First-principles data

compound & space group & method & remark & result \\
\hline
Bi$_{2}$Se$_{2}$S & Immm & r2SCAN with spin–orbit coupling & The undoped crystal's own electrons and holes change the coefficient by 10 μV/K or more up to 10¹⁹ per cm³ at 300 K, up to 10²⁰ at 600 K and up to 10²⁰ at 900 K, and the second set's often at heavier doping and lower temperature too. Those values, of which some even have their sign reversed, hang on the gap, and on giving electrons and holes the same relaxation time. r2SCAN usually makes a gap too narrow. HSE06 gives these bands a gap of 0.10 eV & undoped c-axis Seebeck coefficient at 300 K 10 μV K⁻¹; undoped c-axis Seebeck coefficient at 600 K 3 μV K⁻¹ \\
Ag$_{2}$PdF$_{6}$ & P4$_{2}$/mnm & r2SCAN with spin–orbit coupling & The undoped crystal's own electrons and holes change the coefficient by 10 μV/K or more up to 10¹⁸ per cm³ at 600 K and up to 10²⁰ at 900 K, and the second set's often at heavier doping and lower temperature too. Those values, of which some even have their sign reversed, hang on the gap, and on giving electrons and holes the same relaxation time. r2SCAN usually makes a gap too narrow; The holes are so heavy that they may hop rather than move in bands, which the calculation assumes & intrinsic a-axis thermopower at 600 K -691 μV K⁻¹; intrinsic a-axis thermopower at 900 K -481 μV K⁻¹; undoped c-axis Seebeck coefficient at 600 K 962 μV K⁻¹; undoped c-axis Seebeck coefficient at 900 K 701 μV K⁻¹ \\
TiCoP & Pnma & r2SCAN with spin–orbit coupling & The undoped crystal's own electrons and holes change the coefficient by 10 μV/K or more up to 10²¹ per cm³ at 300 K, up to 10²¹ at 600 K and up to 10²¹ at 900 K, and the second set's often at heavier doping and lower temperature too. Those values, of which some even have their sign reversed, hang on the overlap, and on giving electrons and holes the same relaxation time. r2SCAN can close a real gap. HSE06 gives these bands no gap & intrinsic a-axis thermopower at 300 K 49 μV K⁻¹; intrinsic a-axis thermopower at 600 K 33 μV K⁻¹; intrinsic a-axis thermopower at 900 K 11 μV K⁻¹; intrinsic b-axis thermopower at 300 K 6 μV K⁻¹; intrinsic b-axis thermopower at 600 K -4 μV K⁻¹; intrinsic b-axis thermopower at 900 K -4 μV K⁻¹ \\
ZrTe$_{3}$ & P2$_{1}$/m & r2SCAN with spin–orbit coupling & The undoped crystal's own electrons and holes change the coefficient by 10 μV/K or more up to 10²¹ per cm³ at 300 K, up to 10²¹ at 600 K and up to 10²¹ at 900 K, and the second set's often at heavier doping and lower temperature too. Those values, of which some even have their sign reversed, hang on the overlap, and on giving electrons and holes the same relaxation time. r2SCAN can close a real gap. HSE06 gives these bands no gap & undoped Seebeck coefficient along the third-best conducting direction at 300 K -11 μV K⁻¹; undoped Seebeck coefficient along the third-best conducting direction at 600 K -10 μV K⁻¹ \\
Sr$_{2}$GaGeP & P2$_{1}$/m & r2SCAN with spin–orbit coupling & The undoped crystal's own electrons and holes change the coefficient by 10 μV/K or more up to 10¹⁸ per cm³ at 300 K, up to 10¹⁹ at 600 K and up to 10²⁰ at 900 K, and the second set's often at heavier doping and lower temperature too. Those values hang on the gap, and on giving electrons and holes the same relaxation time. r2SCAN usually makes a gap too narrow. HSE06 gives these bands a gap of 0.39 eV & intrinsic thermopower along the most conductive direction at 300 K 171 μV K⁻¹; intrinsic thermopower along the most conductive direction at 600 K 108 μV K⁻¹; intrinsic thermopower along the most conductive direction at 900 K 84 μV K⁻¹; S (undoped, second-best conducting axis, 300 K) -232 μV K⁻¹; S (undoped, second-best conducting axis, 600 K) -156 μV K⁻¹; S (undoped, second-best conducting axis, 900 K) -117 μV K⁻¹ \\
SrCuScSeS$_{2}$ & Cmcm & r2SCAN with spin–orbit coupling & The undoped crystal's own electrons and holes change the coefficient by 10 μV/K or more up to 10¹⁸ per cm³ at 900 K, and the second set's often at heavier doping and lower temperature too. Those values hang on the gap, and on giving electrons and holes the same relaxation time. r2SCAN usually makes a gap too narrow. HSE06 gives these bands a gap of 1.68 eV & intrinsic a-axis thermopower at 600 K -61 μV K⁻¹; intrinsic a-axis thermopower at 900 K -107 μV K⁻¹; intrinsic b-axis thermopower at 600 K -602 μV K⁻¹; intrinsic b-axis thermopower at 900 K -441 μV K⁻¹; undoped c-axis Seebeck coefficient at 600 K 409 μV K⁻¹; undoped c-axis Seebeck coefficient at 900 K 355 μV K⁻¹ \\
ZnHfN$_{2}$ & I4$_{1}$/amd & r2SCAN with spin–orbit coupling & - & intrinsic Seebeck coefficient at 900 K -177 μV K⁻¹ \\
AgMnO4 & P21/c & r2SCAN with spin–orbit coupling & The undoped crystal's own electrons and holes change the coefficient by 10 μV/K or more up to 10¹⁸ per cm³ at 600 K and up to 10²⁰ at 900 K, and the second set's often at heavier doping and lower temperature too. Those values hang on the gap, and on giving electrons and holes the same relaxation time. r2SCAN usually makes a gap too narrow. HSE06 gives these bands a gap of 1.41 eV & intrinsic Seebeck coefficient at 600 K 163 μV K⁻¹; intrinsic Seebeck coefficient at 900 K 117 μV K⁻¹ \\
SrPt$_{4}$As$_{6}$ & C2/c & HSE06 with spin–orbit coupling & - & intrinsic Seebeck coefficient at 300 K -144 μV K⁻¹; intrinsic Seebeck coefficient at 600 K -69 μV K⁻¹; intrinsic Seebeck coefficient at 900 K -70 μV K⁻¹ \\
Cu$_{2}$O & P2$_{1}$/m & r2SCAN with spin–orbit coupling & The undoped crystal's own electrons and holes change the coefficient by 10 μV/K or more up to 10²⁰ per cm³ at 300 K, up to 10²⁰ at 600 K and up to 10²¹ at 900 K, and the second set's often at heavier doping and lower temperature too. Those values, of which some even have their sign reversed, hang on the overlap, and on giving electrons and holes the same relaxation time. r2SCAN can close a real gap. HSE06 gives these bands a gap of 0.35 eV & undoped Seebeck coefficient along the third-best conducting direction at 300 K 52 μV K⁻¹; undoped Seebeck coefficient along the third-best conducting direction at 600 K 65 μV K⁻¹; undoped Seebeck coefficient along the third-best conducting direction at 900 K 61 μV K⁻¹ \\
BaAlSiH & P3m1 & r2SCAN with spin–orbit coupling & The undoped crystal's own electrons and holes change the coefficient by 10 μV/K or more up to 10¹⁹ per cm³ at 900 K, and the second set's often at heavier doping and lower temperature too. Those values hang on the gap, and on giving electrons and holes the same relaxation time. r2SCAN usually makes a gap too narrow. HSE06 gives these bands a gap of 1.18 eV & intrinsic a-axis thermopower at 600 K -360 μV K⁻¹; intrinsic a-axis thermopower at 900 K -272 μV K⁻¹; undoped c-axis Seebeck coefficient at 600 K -193 μV K⁻¹; undoped c-axis Seebeck coefficient at 900 K -207 μV K⁻¹ \\
Bi4GeS7 & Cm & HSE06 with spin–orbit coupling & - & intrinsic thermopower along the most conductive direction at 300 K -562 μV K⁻¹; intrinsic thermopower along the most conductive direction at 600 K -319 μV K⁻¹; intrinsic thermopower along the most conductive direction at 900 K -244 μV K⁻¹; S (undoped, second-best conducting axis, 300 K) -416 μV K⁻¹; S (undoped, second-best conducting axis, 600 K) -239 μV K⁻¹; S (undoped, second-best conducting axis, 900 K) -182 μV K⁻¹ \\
SrLaI$_{4}$ & C2/c & r2SCAN with spin–orbit coupling & The undoped crystal's own electrons and holes change the coefficient by 10 μV/K or more up to 10²⁰ per cm³ at 300 K, up to 10²⁰ at 600 K and up to 10²⁰ at 900 K, and the second set's often at heavier doping and lower temperature too. Those values hang on the overlap, and on giving electrons and holes the same relaxation time. r2SCAN can close a real gap & intrinsic thermopower along the most conductive direction at 600 K 13 μV K⁻¹; intrinsic thermopower along the most conductive direction at 900 K 18 μV K⁻¹; S (undoped, second-best conducting axis, 300 K) 17 μV K⁻¹; S (undoped, second-best conducting axis, 600 K) 2 μV K⁻¹; S (undoped, second-best conducting axis, 900 K) -38 μV K⁻¹ \\
LaMgAuP$_{2}$ & P3m1 & r2SCAN with spin–orbit coupling & The undoped crystal's own electrons and holes change the coefficient by 10 μV/K or more up to 10¹⁸ per cm³ at 600 K and up to 10¹⁹ at 900 K, and the second set's often at heavier doping and lower temperature too. Those values hang on the gap, and on giving electrons and holes the same relaxation time. r2SCAN usually makes a gap too narrow. HSE06 gives these bands a gap of 0.81 eV & intrinsic Seebeck coefficient at 600 K -14 μV K⁻¹ \\
CuIn$_{3}$P$_{2}$Te$_{2}$ & P$\bar{4}$m2 & r2SCAN with spin–orbit coupling & The undoped crystal's own electrons and holes change the coefficient by 10 μV/K or more up to 10¹⁹ per cm³ at 600 K and up to 10¹⁹ at 900 K, and the second set's often at heavier doping and lower temperature too. Those values, of which some even have their sign reversed, hang on the gap, and on giving electrons and holes the same relaxation time. r2SCAN usually makes a gap too narrow. HSE06 gives these bands a gap of 0.66 eV & intrinsic a-axis thermopower at 300 K -248 μV K⁻¹; intrinsic a-axis thermopower at 600 K -135 μV K⁻¹; intrinsic a-axis thermopower at 900 K -98 μV K⁻¹; undoped c-axis Seebeck coefficient at 300 K -371 μV K⁻¹; undoped c-axis Seebeck coefficient at 600 K -231 μV K⁻¹; undoped c-axis Seebeck coefficient at 900 K -209 μV K⁻¹ \\
As$_{2}$Se$_{3}$ & P$\bar{3}$m1 & HSE06 with spin–orbit coupling & - & intrinsic a-axis thermopower at 600 K -368 μV K⁻¹; intrinsic a-axis thermopower at 900 K -221 μV K⁻¹; undoped c-axis Seebeck coefficient at 600 K 280 μV K⁻¹; undoped c-axis Seebeck coefficient at 900 K 151 μV K⁻¹ \\